Calculated properties

Compound; Space group; System; lab value; Method; Remark; Result
Ga31ReSb24As8; No. 8; -; -; HSE; -; theoretical E_gap 0.91 eV
BSe2; P21/c; -; -; r²SCAN+rVV10; -; formation enthalpy -0.17 eV per atom
TcOCl4; No. 14; -; -; r²SCAN+rVV10; -; "unsigned quadrupole coupling constant (QCC) of O 0.394 MHz; highest-frequency O NQR line 0.118 MHz"
HfRh6Si4; P-6m2; -; -; r²SCAN; -; theoretical band gap including spin-orbit coupling 0.00 eV
Sm5V2O12; C2/m; -; -; r²SCAN+U shifted to the HSE06 gap; 4f levels left out; "theoretical energy difference ΔE (absorption onset minus band gap) 0.15 eV; energy at which direct absorption first reaches 10 per micrometre 1.73 eV; direct absorption coefficient at 589 nm 0.00 per μm; ideal solar cell efficiency for a 0.5 μm thick absorber with direct absorption only 13.0 %"
potassium praseodymium fluoride KPrF4; No. 62; -; -; r²SCAN; -; static dielectric constant ε_0 7.0
Zn2Cd6SSe7; No. 156; under biaxial strain of +3% in the (0001) plane; -; GGA-PBEsol; -; "strain energy per atom 12.61 meV/atom; average in-plane stress (tensile positive) 2.497 GPa"
lithium osmium chloride LiOsCl6; No. 2; -; -; PET-OMat-S (machine-learned potential); -; bulk modulus 13 GPa
calcium borohydride borate; No. 36; hole transport; -; r²SCAN + SOC; -; "thermopower at 900 K for a doping level of 1e+18 cm⁻³ 745 μV/K; thermopower at 900 K for a doping level of 1e+19 cm⁻³ 547 μV/K; thermopower at 900 K for a doping level of 1e+20 cm⁻³ 348 μV/K; thermopower at 900 K for a doping level of 1e+21 cm⁻³ 150 μV/K"
sodium calcium plutonium oxide Na2Ca3PuO6; No. 12; -; -; r²SCAN+U; -; "convex hull distance ΔE_hull 0.0 meV/atom; volumetric mass density 5.12 g/cm^3"
LiMg2Hf3Ir6 intermetallic; No. 71; -; -; GGA-PBEsol; -; lowest Γ-point phonon frequency excluding acoustic modes (imaginary reported as negative) 74.46 1/cm
PtPbS; Pca21; -; -; GGA-PBEsol; -; lowest Γ-point phonon frequency excluding acoustic modes (imaginary reported as negative) 64.60 1/cm
ordered Ga0.6Al0.4Bi; No. 5; -; -; PET-OMat-S (machine-learned potential); -; "Hill shear modulus 20.52 GPa; E_Hill 51.65 GPa; highest Gamma-point phonon wavenumber of the calculated cell 260.3 1/cm; isotropic Poisson ratio (VRH) 0.259; polycrystalline longitudinal sound velocity 3.132 km/s; isotropic aggregate V_S 1.787 km/s"
Fe2Ru4GaAl intermetallic; No. 123; -; -; r²SCAN; -; "relative change in magnetic moment per unit volumetric strain, (dM/M)/(dV/V) 0.75; bulk modulus of elasticity 233 GPa"
W2BaTeO9; No. 4; F dopant on an O site (FO), 2a position with (x, y, z) = (0.01, 0.14, 0.7); -; r²SCAN with HSE06 band edges; -; "ε(+/0) − E_v 3.57 eV; E_c − ε(+/0) 1.04 eV"
RbTlO2; R3m; -; -; PET-OMAD-S (machine-learned potential); -; "lowest Γ-point phonon frequency excluding acoustic modes (imaginary reported as negative) 63.50 1/cm; κ_l,avg (300 K) 3.787 W/m-K; κ_lat ⊥ c at room temperature 4.263 W/m-K; κ_L along the c axis at room temperature 2.835 W/m-K; isotopically pure lattice thermal conductivity κ_pure at room temperature, averaged over x, y and z 3.799 W/m-K"
AlCuTeSe; No. 9; -; -; HSEsol; -; net magnetization 0.00 μB/atom
CrPt2Zn intermetallic; No. 139; -; -; r²SCAN + SOC; -; "μ_orb of Zn (spins ∥ c) -0.003 μ_B; orbital moment of Zn for a-axis magnetisation -0.003 μ_B"
zinc monoselenide; No. 160; -; -; GGA-PBEsol; -; lowest Γ-point phonon frequency excluding acoustic modes (imaginary reported as negative) 32.25 1/cm
Ba4Ag3Ge20; Pm-3n; -; Debye temperature 323 K (type-I clathrate, calorimetric, heat capacity); revPBE+D3; -; "longitudinal wave velocity v_l 3.85 km/s; shear sound velocity 1.95 km/s; Debye temperature 226 K"
titanium nitride Ti4N3; No. 12; -; -; r²SCAN; -; C46 2.0 GPa
Ni4RhAl5 intermetallic; No. 123; -; -; r²SCAN; -; "width of the hyperbolic region 0.00 eV; mean imaginary dielectric constant ε₂ due to interband transitions at wavelengths of 800 to 2500 nm 18"
Ti5Mn4Au intermetallic; No. 123; -; -; r²SCAN; -; volume 14.2 Å³ per atom
AuSc2NpO8; C2/m; -; -; r²SCAN; -; "convex hull distance ΔE_hull 71 meV/atom; cohesion energy 5.80 eV per atom; volumetric mass density 6.97 g/cm^3; energy of formation including the spin-orbit interaction -2.626 eV per atom"
calcium magnesium telluride CaMgTe2; No. 166; -; -; HSE; -; "theoretical E_g^dir 3.157 eV; m_h* (harmonic average over directions) 0.333 m₀"
Pd2AuGa intermetallic; No. 123; -; -; r²SCAN; -; ρλ figure of merit along the worst transport axis 47.1 ×10⁻¹⁶ Ω m²
ML PtSe2 contacted by TaN(100); -; -; -; r²SCAN+rVV10 with HSE06 band edges; "the sheet didn't stay whole; this method failed a lab check: a barrier's change between two contacts, against spectra"; "Schottky barrier height for electrons 0.835 eV; Schottky barrier height for holes 0.906 eV"
I-42m Cu2ZnGeSe4(101)/R-3 MgPSe3(0001) junction; -; -; -; r²SCAN+rVV10 with HSE06 band edges; -; "valence band offset E_v(film) − E_v(substrate) 0.94 eV; conduction band offset E_c(film) − E_c(substrate) -1.26 eV"
Li2MgSi; P-43m; -; -; r²SCAN; without LO-TO splitting; highest Γ-point phonon frequency 425 1/cm
I-4 Cu2ZnSnS4(100)/P42/nmc ZrO2(100) junction; -; -; -; r²SCAN+rVV10 with HSE06 band edges; -; "valence band offset E_v(film) − E_v(substrate) 3.14 eV; conduction band offset E_c(film) − E_c(substrate) -1.22 eV"
cadmium polonide(110); No. 216; 9.5 Å thin film; -; r²SCAN+D3(BJ); -; surface ionisation energy 5.10 eV
BeAl2SiN4; I-42m; Mg on Al's site; -; r²SCAN with HSE06 band edges; further charges may be stable; "ZPL (e⁻ capture at q = 0) 3.35 eV; relaxation energy E_rel (electron capture, initial charge 0) 0.68 eV; mean phonon energy ħω for electron capture at q = 0 89 meV; lower bound on the Huang–Rhys factor S for electron capture in charge state 0 7.7; classical energy barrier to non-radiative electron capture by the defect in charge state 0 2.60 eV; emission peak energy for radiative electron capture in charge state 0 2.67 eV"